ZrNbNi6 [P-6m2] by r²SCAN => free-carrier plasma energy without interband screening 2.95 eV, lowest principal unscreened plasma frequency 2.66 eV, first (lowest) plasmon energy 10.43 eV, solar-weighted absorptance of an optically thick sample 39 %, fraction of daylight transmitted by a 10-nm-thick film 10 %, width of the hyperbolic frequency range 0.00 eV
HfZrAl6 [I4mm] by r²SCAN => electronic density of states N(EF) with SO coupling 0.26 per eV per atom, cohesion energy calculated with SO coupling 4.63 eV/atom
Hf2IrPd [I4/mmm] by PBEsol (remark: without LO-TO splitting) => top zone-centre optical mode 143 cm^-1
CaMn4Sn6 [I-42m] by r²SCAN => net magnetic moment μ 0.00 μB/atom
Ba2BiFeS5 [Pnma] by r2SCAN+rVV10 shifted to the HSE06 gap => calculated absorption onset energy minus bandgap 0.24 eV, direct optical absorption onset E_onset at 10 μm⁻¹ 2.71 eV, α_dir(589 nm) 0.00 per μm, photovoltaic efficiency limit of a 0.5 μm film from direct optical transitions 13.1 %
InAl3O6 [C2/c] by HSE06 => calculated Eg 4.93 eV
LaAu3Al2 [Cmcm] by r²SCAN => G 31.8 GPa, Young's modulus E 85.8 GPa, Poisson's coefficient ν 0.35, calculated density 10.6 g/cm^3, bulk modulus of elasticity 95.5 GPa, universal anisotropy index A^U 0.76
SnO (tin monoxide) [Cmce], holes by HSE06 + SOC => thermopower S with 1e+18 carriers/cm³ at 900 K 746 μV/K, thermopower S with 1e+19 carriers/cm³ at 900 K 548 μV/K, thermopower S with 1e+20 carriers/cm³ at 900 K 352 μV/K, thermopower S with 1e+21 carriers/cm³ at 900 K 172 μV/K